First-principles data

Calculations on Lu2ZnS4 in #186 (gap: HSE06, wavelength: 400, thickness: 500) with r2SCAN with independent particles and HSE06's gap, at long wavelengths yield a static refractive index in the independent-particle approximation of 2.39 and a Δn(ω→0) in the IPA of 0.005.
Calculations on cristobalite-like boron phosphate (gap: HSE06, wavelength: 589, thickness: 500) with r2SCAN with independent particles and HSE06's gap, at long wavelengths yield a static refractive index in the independent-particle approximation of 1.585 and a Δn(ω→0) in the IPA of 0.012. In experiments on it, the refractive index is 1.597 (high-cristobalite type, at 589 nm, mean index) and the size of the birefringence is 0.0052 (at 1014 nm).